Calculated properties

Within DFT (r2SCAN), RhTi2 (I4/mmm, tetragonal) (at 300 K) (remark: metallic, and in good metals electrons carry most of the heat; the lattice part leaves out scattering by electrons, so may be too high) is found to have a Wiedemann–Franz electronic thermal conductivity at 300 K of 75 W/mK, a κ_lat (a axis) of 33 W/mK, a LTC along the b-axis of 33 W/mK and a lattice thermal conductivity κ_l in the c direction of 18 W/mK.
Within DFT (r2SCAN), Ti8C5 (R-3m, rhombohedral) (remark: metallic, and in good metals electrons carry most of the heat) is found to have a Wiedemann–Franz electronic thermal conductivity at 300 K of 17 W/mK, a B/G of 2.28, a longitudinal wave velocity of 7.50 km s⁻¹, a v_t of 3.95 km s⁻¹, a Debye velocity of 4.41 km s⁻¹, a Debye temperature θ_D of 569 K and a theoretical minimum κ_L of 1.6 W/mK.